According to r2SCAN, CeAgO [P4/nmm] has a volume of the conventional unit cell (Z = 2) of 119.8 Å³ and a volume per atom of 19.97 Å³.

At the PET-OMat-S+D3(BJ) (machine-learned potential) level, monoclinic Al<sub>4</sub>As<sub>3</sub>InSb<sub>2</sub> [Cm] shows a cell volume of 523.1 Å³ and a number of formula units Z of 2.

At the GFN1-xTB (tight binding) level, AlB5P6 [P-6m2] shows a unit cell volume (Z = 1) of 212.6 Å³.

At the PET-OMAD-S (machine-learned potential) level, cubic OPb [Fm-3m] shows a unit-cell volume (8 atoms) of 139.3 Å³.

According to PET-MAD-S 1.6 (machine-learned potential), monoclinic Al<sub>4</sub>GaInN<sub>6</sub> [Cm] has a volume of the conventional unit cell (Z = 2) of 272.5 Å³ and a volume per atom of 11.35 Å³.

According to PET-OMat-S (machine-learned potential), plattnerite (O<sub>2</sub>Pb) has a cell volume V (6 atoms) of 89.09 Å³ and a volume per atom of 14.85 Å³.

According to PBEsol, tetragonal Al<sub>10</sub>CoTi<sub>5</sub> [P4mm] has a volume of the unit cell (Z = 1) of 241.2 Å³ and a volume per atom of 15.07 Å³.

According to PBEsol, orthorhombic AgRu<sub>3</sub>Ti<sub>4</sub> [Fmmm] has a volume of the conventional unit cell of 940.5 Å³ and a number of formula units Z of 8.

According to PBEsol, Hf3SnO8 [Pmm2] has a unit cell volume (Z = 1) of 132.0 Å³.

According to r2SCAN, orthorhombic Cd<sub>3</sub>Cu<sub>2</sub>LiMg<sub>2</sub> [C222] has a cell volume V (Z = 2) of 275.9 Å³.

At the HSE06 level, tetragonal Sn<sub>4</sub>Sr [I4/mmm] shows a conventional cell volume of 313.7 Å³ and a number of atoms in the cell of 10.

At the PBE level, cubic GaLu<sub>3</sub>N [Pm-3m] shows a unit cell volume (Z = 1) of 97.95 Å³ and a volume per atom of 19.59 Å³.

According to HSE06, orthorhombic Cs<sub>2</sub>Cu<sub>2</sub>S<sub>4</sub>Th [Pnnm] has a unit cell volume (Z = 2) of 561.4 Å³ and a volume per atom of 31.19 Å³.

At the PBEsol level, orthorhombic Fe<sub>7</sub>Pt [Cmmm] shows a cell volume V (16 atoms) of 187.8 Å³.

According to PBEsol, orthorhombic AuCu<sub>2</sub> [Cmcm] has a cell volume V (12 atoms) of 162.1 Å³.

According to PBE+rVV10L, TaNbP2 [P-6m2] has a cell volume of 63.74 Å³ and a number of atoms in the cell of 4.

At the PBEsol level, tetragonal GaIn<sub>4</sub>Sc<sub>5</sub> [P4/mmm] shows a unit-cell volume of 209.1 Å³ and a number of formula units Z of 1.

According to r2SCAN, monoclinic HfO<sub>2</sub> [P2<sub>1</sub>/c] has a unit-cell volume (Z = 4) of 137.9 Å³ and a volume per atom of 11.49 Å³.

At the r2SCAN level, hexagonal BePZr [P6<sub>3</sub>/mmc] shows a unit cell volume (Z = 2) of 82.26 Å³.

At the r²SCAN+D4 level, tetragonal Al<sub>2</sub>SSi [I-42d] shows a volume of the conventional unit cell of 343.0 Å³, a number of atoms in the cell of 16 and a volume per atom of 21.44 Å³.

At the MACE-MPA-0 (machine-learned potential) level, orthorhombic Al<sub>2</sub>Zn [Immm] shows a cell volume (Z = 2) of 97.05 Å³.

At the B3LYP level, CaSiN2 [Pbca] shows a unit cell volume of 788.5 Å³ and a number of atoms in the cell of 64.

According to r2SCAN, NaSr5Mn6O18 [P63/mcm] has a cell volume (Z = 2) of 690.6 Å³.

At the PBE+D3(BJ) level, Janus PtSSe [P3m1] shows a conventional cell volume of 55.10 Å³, a number of atoms in the cell of 3 and a volume per atom of 18.37 Å³.

At the PBEsol level, triclinic Cl<sub>5</sub>Hg<sub>7</sub>InS<sub>6</sub> [P-1] shows a unit cell volume (38 atoms) of 960.3 Å³.

At the PET-OMat-S (machine-learned potential) level, monoclinic Nb<sub>2</sub>O<sub>8</sub>TiV [Cm] shows a cell volume V of 324.3 Å³ and a number of formula units Z of 2.

According to HSE06, Mo2W5 [R-3m] has a cell volume V (hexagonal axes) of 329.6 Å³ and a number of formula units Z of 3.

At the r2SCAN level, post-aragonite CCaO<sub>3</sub> shows a unit-cell volume (10 atoms) of 105.5 Å³.

According to r²SCANh, tetragonal Ir<sub>4</sub>Li<sub>5</sub>Sc<sub>4</sub>Sn<sub>5</sub>TiTl [I-4] has a unit cell volume of 681.6 Å³, a number of formula units Z of 2 and a volume per atom of 17.04 Å³.

At the PBEsol level, TaRh6Ga [P4/mmm] shows a cell volume (8 atoms) of 111.5 Å³.

According to AM05, tetragonal N<sub>2</sub>TaZr [P4/mmm] has a volume of the conventional unit cell (4 atoms) of 44.15 Å³.

According to BEEF-vdW, Zr4Ir [I4/m] has a unit-cell volume (10 atoms) of 210.0 Å³ and a volume per atom of 21.00 Å³.